Calculated properties

According to PET-MAD, harmonic, at constant volume, on a structure that the potential relaxed and DFT didn't, GaCaSb2 in Pmc2_1, orthorhombic has a harmonic heat capacity at 298 K by a learned potential of 96.0 J/(mol K).

According to PET-OMat, harmonic, at constant volume, on a structure that the potential relaxed and DFT didn't, RhCo2Sb3 in P6_3/mmc, hexagonal has a harmonic heat capacity at 298 K by a learned potential of 142.8 J/(mol K).

At the a learned potential, harmonic, at constant volume, without any electrons' part, on a structure that the potential relaxed and DFT didn't level, SnLaBa in I4/mmm, tetragonal shows a harmonic heat capacity at 298 K by a learned potential of 73.8 J/(mol K).

According to a learned potential, harmonic, at constant volume, without any electrons' part, on a structure that the potential relaxed and DFT didn't, C49-TiSi2 has a harmonic heat capacity at 298 K by a learned potential of 63.0 J/(mol K). Measurements on TiSi2 (Fddd) find a heat capacity of 65.5 J/(mol K) (298.15 K).

At the a learned potential, harmonic, at constant volume, without any electrons' part, on a structure that the potential relaxed and DFT didn't level, Na2GeO6H6 in P-3, trigonal shows a harmonic heat capacity at 298 K by a learned potential of 213 J/(mol K).

According to PET-MAD, harmonic, at constant volume, on a structure that the potential relaxed and DFT didn't, WSc2N4 in Pnma, orthorhombic has a harmonic heat capacity at 298 K by a learned potential of 126.7 J/(mol K).

According to a learned potential, harmonic, at constant volume, without any electrons' part, on a structure that the potential relaxed and DFT didn't, Os7CoSi8 in Pm-3m, cubic has a harmonic heat capacity at 298 K by a learned potential of 354 J/(mol K).

At the a learned potential, harmonic, at constant volume, without any electrons' part, on a structure that the potential relaxed and DFT didn't level, BeNaAsO4 in I-4, tetragonal shows a harmonic heat capacity at 298 K by a learned potential of 116.2 J/(mol K).

At the a learned potential, harmonic, at constant volume, without any electrons' part, on a structure that the potential relaxed and DFT didn't level, Ga3CdY in I-4m2, tetragonal (element: Y) shows a harmonic heat capacity at 298 K by a learned potential of 120.0 J/(mol K).

According to a learned potential, harmonic, at constant volume, without any electrons' part, on a structure that the potential relaxed and DFT didn't, Ga19Pt8Sc3 in P6_3/mmc, hexagonal (element: Sc) has a harmonic heat capacity at 298 K by a learned potential of 711 J/(mol K).

According to PET-OMat, harmonic, at constant volume, on a structure that the potential relaxed and DFT didn't, LaMgNiN2 in P4/nmm has a harmonic heat capacity at 298 K by a learned potential of 102.0 J/(mol K).

According to PET-MAD, harmonic, at constant volume, on a structure that the potential relaxed and DFT didn't, Al2GaCo in Cm, monoclinic has a harmonic heat capacity at 298 K by a learned potential of 88.8 J/(mol K).

At the a learned potential, harmonic, at constant volume, on a structure that the potential relaxed and DFT didn't level, Ir2Pt6Si3B in Cm (element: B) shows a harmonic heat capacity at 298 K by a learned potential of 265 J/(mol K).

According to PET-OMat, harmonic, at constant volume, on a structure that the potential relaxed and DFT didn't, V2NiO5 in C2/c, monoclinic has a harmonic heat capacity at 298 K by a learned potential of 149.6 J/(mol K).

According to PET-MAD, harmonic, at constant volume, on a structure that the potential relaxed and DFT didn't, PdSnGe in P3m1 has a harmonic heat capacity at 298 K by a learned potential of 71.4 J/(mol K).

According to PET-MAD, harmonic, at constant volume, on a structure that the potential relaxed and DFT didn't, Ga2InAuO6 in Cmmm, orthorhombic has a harmonic heat capacity at 298 K by a learned potential of 192 J/(mol K).

At the a learned potential, harmonic, at constant volume, without any electrons' part, on a structure that the potential relaxed and DFT didn't level, AlAu2Pd8 in C2/m, monoclinic shows a harmonic heat capacity at 298 K by a learned potential of 262 J/(mol K).

According to a learned potential, harmonic, at constant volume, on a structure that the potential relaxed and DFT didn't, Ni10Ba in P-3, trigonal (element: Ba) has a harmonic heat capacity at 298 K by a learned potential of 254 J/(mol K).

According to PET-MAD, harmonic, at constant volume, on a structure that the potential relaxed and DFT didn't, Pt2O2(SeO3) in Cmcm has a harmonic heat capacity at 298 K by a learned potential of 148.8 J/(mol K).

According to PET-OMat, harmonic, at constant volume, on a structure that the potential relaxed and DFT didn't, Ni2CuBiO6 in Pnnm, orthorhombic has a harmonic heat capacity at 298 K by a learned potential of 198 J/(mol K).

According to PET-MAD, harmonic, at constant volume, on a structure that the potential relaxed and DFT didn't, Sc2SnGe in C2/m has a harmonic heat capacity at 298 K by a learned potential of 94.0 J/(mol K).

According to PET-OMat, harmonic, at constant volume, on a structure that the potential relaxed and DFT didn't, TiMnCaN3 in Cmcm, orthorhombic has a harmonic heat capacity at 298 K by a learned potential of 118.2 J/(mol K).

According to a learned potential, harmonic, at constant volume, on a structure that the potential relaxed and DFT didn't, FeVO4 in C2/m has a harmonic heat capacity at 298 K by a learned potential of 110.4 J/(mol K).

At the a learned potential, harmonic, at constant volume, without any electrons' part, on a structure that the potential relaxed and DFT didn't level, In4Ag8La in I4/mcm, tetragonal (element: La) shows a harmonic heat capacity at 298 K by a learned potential of 316 J/(mol K).

At the PET-MAD, harmonic, at constant volume, on a structure that the potential relaxed and DFT didn't level, In2HfO5 in P21/c shows a harmonic heat capacity at 298 K by a learned potential of 156.8 J/(mol K).

According to PET-MAD, harmonic, at constant volume, on a structure that the potential relaxed and DFT didn't, Ti2ZrC in R-3m, rhombohedral has a harmonic heat capacity at 298 K by a learned potential of 81.6 J/(mol K).

At the PET-MAD, harmonic, at constant volume, on a structure that the potential relaxed and DFT didn't level, Cu4SrO3 in Cm, monoclinic shows a harmonic heat capacity at 298 K by a learned potential of 169.6 J/(mol K).

According to PET-MAD, harmonic, at constant volume, on a structure that the potential relaxed and DFT didn't, Y3S5 in P2_1/c, monoclinic has a harmonic heat capacity at 298 K by a learned potential of 182.4 J/(mol K).

According to a learned potential, harmonic, at constant volume, without any electrons' part, on a structure that the potential relaxed and DFT didn't, Cd7Ag4La in I4_1/a, tetragonal (element: La) has a harmonic heat capacity at 298 K by a learned potential of 293 J/(mol K).

According to PET-MAD, harmonic, at constant volume, on a structure that the potential relaxed and DFT didn't, WTa2O7 in P2_1/c, monoclinic has a harmonic heat capacity at 298 K by a learned potential of 189 J/(mol K).

According to a learned potential, harmonic, at constant volume, without any electrons' part, on a structure that the potential relaxed and DFT didn't, GaTlSe2 in I-4m2, tetragonal has a harmonic heat capacity at 298 K by a learned potential of 96.0 J/(mol K).

At the PET-MAD, harmonic, at constant volume, on a structure that the potential relaxed and DFT didn't level, RuAu2O6 in P-4n2, tetragonal shows a harmonic heat capacity at 298 K by a learned potential of 169.2 J/(mol K).